- Ag6As4S9 (P2_1), temperature: 300: Boltzmann equation in PET-OMAD, on a structure that the potential relaxed and DFT didn't mean width of the phonons, as a share of their frequency, at 300 K by the Boltzmann equation in a learned potential 18.40 %
- caesium chromate (Cs2CrO4) (Pnma), temperature: 300: Boltzmann equation in PET-MAD, on a structure that the potential relaxed and DFT didn't mean width of the phonons, as a share of their frequency, at 300 K by the Boltzmann equation in a learned potential 13.56 %
- Pd5Tl2Se6 (P4_2/mnm), temperature: 300: Boltzmann equation in PET-MAD, on a structure that the potential relaxed and DFT didn't mean width of the phonons, as a share of their frequency, at 300 K by the Boltzmann equation in a learned potential 1.89 %, share of the lattice thermal conductivity that is tunnelling between modes at 300 K by the Boltzmann equation in a learned potential 15.23 %, share of the heat-carrying phonons' scattering that is by four-phonon collisions at 300 K by the Boltzmann equation in a learned potential 12.0 %, free path beyond which half of the heat is carried at 300 K by the Boltzmann equation in a learned potential 14.5 nm